| crystal | space group | system | method | remark | result |
|---|---|---|---|---|---|
| FeCo2Rh2 | P4/m | (211)-oriented surface | DFT (r2SCAN) | - | work function 4.84 eV |
| Cs3AgO2 | Pnnm | - | r2SCAN+rVV10 | - | elastic constant (C44) 13.1 GPa; elastic constant (C55) 13.3 GPa; elastic constant (C66) 17.3 GPa |
| SrMg3TiN4 | I4_1/a | Ti-site vacancy (V_Ti) | hybrid DFT (HSE06) | - | transition level above valence band (+4/+3) 0.19 eV; transition level below conduction band (+4/+3) 3.41 eV; transition level above valence band (+3/+2) 1.01 eV; transition level below conduction band (+3/+2) 2.58 eV; transition level above valence band (+2/+1) 1.92 eV; transition level below conduction band (+2/+1) 1.68 eV |
| UPt | Cmcm | (001)-oriented surface, 4.0 Å thick film | DFT (LDA) | - | work function 4.03 eV |
| Sc6RuPd5 | Cmmm | Mössbauer signal from 99Ru nuclei | DFT (r2SCAN) | - | isomer shift against Ru metal (Ru) 0.07 mm/s; quadrupole coupling (Ru) 0.07 mm/s; field gradient Vzz (Ru) 0.86 ×10²¹ V/m²; field gradient's asymmetry (Ru) 0.21 |
| β-SiC | - | H on the C site (H_C) | r2SCAN with HSE06 band edges | further charges may be stable | zero phonon line (electron capture at charge +3) 1.28 eV; relaxation energy (electron capture at charge +3) 0.59 eV; mean phonon energy (electron capture at charge +3) 49 meV; lower bound on the Huang Rhys factor (electron capture at charge +3) 12.0; classical barrier to nonradiative capture (electron capture at charge +3) 0.20 eV; emission peak if radiative (electron capture at charge +3) 0.69 eV |
| Ag3VS4 | P-43m | - | r2SCAN+rVV10 and r2SCAN | - | largest longitudinal e 0.07 C/m²; largest longitudinal d 7.0 pC/N; largest shear d 12.1 pC/N; size of hydrostatic d 0.0 pC/N; largest longitudinal g 131 mV m/N; largest thickness coupling k2 0.3 % |
| glassy GeAsTeSe (atomic ratio Ge:As:Te:Se = 29:21:42:8) | - | - | r2SCAN+rVV10 | a learned potential made the glass; this method failed its lab check; its conductivities tend to be low | Allen-Feldman thermal conductivity (600 K) 0.137 W/(m K) |